| formula | space group | method | cell volume per atom [Å3/atom] |
|---|---|---|---|
| Rb3VTeSe3 | R3m | r²SCAN+rVV10 | 35 |